Calculations on Pd7Hf [No. 225] with r2SCAN meta-GGA yield a ΔHf of -0.4 eV atom⁻¹.